Simulation summary

Crystal & Symmetry & Theory & Result \\
\hline
orthorhombic Ca$_2$SnTe$_3$ & Immm & r²SCAN+rVV10 & volume of the unit cell (12 atoms) 387.2 Å³ \\
orthorhombic AuSbS & Pca2$_1$ & r²SCAN+D4 & volume of the unit cell 301.3 Å³; number of formula units Z 4 \\
orthorhombic NbAlRu & Pmma & r²SCAN+D3(BJ)-ATM & volume of the unit cell (24 atoms) 368.6 Å³; volume per atom 15.36 Å³ \\
trigonal Zr$_3$Cu$_2$As$_2$Te$_2$ & P-3m1 & PBEsol & volume of the unit cell 183.8 Å³; number of formula units Z 1; volume per atom 20.42 Å³ \\
HfTa2Si2 & P4/mbm & r²SCAN-L & volume of the unit cell (10 atoms) 162.6 Å³ \\
TlP6Cl & Pc & LDA & volume of the unit cell (Z = 2) 338.6 Å³ \\
tetragonal Ti$_3$Ge & P4$_2$/n & r2SCAN & volume of the unit cell 539.2 Å³; number of formula units Z 8 \\
orthorhombic CaPbZr$_2$O$_6$ & Pmm2 & PBE & volume of the unit cell 147.6 Å³; number of atoms in the cell 10 \\
In2Ga3Al3N8 & Cm & PBE & volume of the unit cell 394.9 Å³; number of formula units Z 2 \\
cubic AgNi$_4$Sn & F-43m & optB86b-vdW & volume of the unit cell 318.3 Å³; number of atoms in the cell 24; volume per atom 13.26 Å³ \\
tetragonal Zr$_3$HfO$_8$ & I-42m & MACE-MPA-0+D3(BJ) (machine-learned potential) & volume of the unit cell 274.3 Å³; number of formula units Z 2; volume per atom 11.43 Å³ \\
L21 Fe$_2$TiGa & - & r2SCAN & volume of the unit cell 211.8 Å³; number of atoms in the cell 16 \\